Computed values

Crystal & Symmetry & Theory & Result \\
\hline
monoclinic Br5 Fe1 K1 Li1 & C2/c & r2SCAN+U+rVV10 & electron mass (at 17° from the normal to the ab plane) 20 m_e \\
Li2CaZrS4 & P2/m & r2SCAN meta-GGA & electron mass (along b) 0.30 m_e; electron mass (along [101]) 0.69 m_e; electron mass (at 3° from [10−1]) 4.1 m_e \\